Sc4AsSe3 (Cmmm) (+1% biaxial strain in the (001) plane) was studied in DFT-HSE06, where its computed bandgap equals 0.00 eV.
Within DFT-r2SCAN, Y9In3C2 (P-3m1, #164) is found to have a σ_abs/V for a small spherical nanoparticle in water at λ = 400–700 nm of 15 μm²/μm³ and a σ_abs/V for a small spherical nanoparticle in water at λ = 700–1350 nm of 5.0 μm²/μm³.